Calculated properties

LaSeF (P63/mmc) was studied in DFT-r2SCAN, where its bulk over shear modulus equals 1.89, its longitudinal sound speed equals 4.85 km/s, its transverse sound speed equals 2.70 km/s, its mean sound speed equals 3.01 km/s, its Debye temperature equals 323 K and its minimum lattice thermal conductivity equals 0.74 W/(m K). Cs vacancy in Cs2GeCl6 (Fm-3m) was studied in r²SCAN+rVV10 with HSE06 band edges, where its transition level above valence band (0/-1) equals 1.57 eV and its transition level below conduction band (0/-1) equals 1.89 eV. Within DFT-PBEsol, trigonal AlAg (P-3m1) (4 + 4 superlattice) is found to have a bulk modulus of 99 GPa. Within r²SCAN+rVV10 shifted to the HSE06 gap, monoclinic BaSnI4 (C2/m) is found to have a refractive index at long wavelengths of 2.21, an electronic permittivity of 4.88, a refractive index at 589 nm of 2.36, a birefringence at long wavelengths of 0.085, a birefringence at 589 nm of 0.111 and a Abbe number of 9.7.